At the SevenNet-0 (machine-learned potential) level, LaNi3PtGa6 [#38] shows a unit cell volume (22 atoms) of 351.8 Å³ and a volume per atom of 15.99 Å³.
According to SCAN, MoVSi [#129] has a unit cell volume (Z = 2) of 82.30 Å³.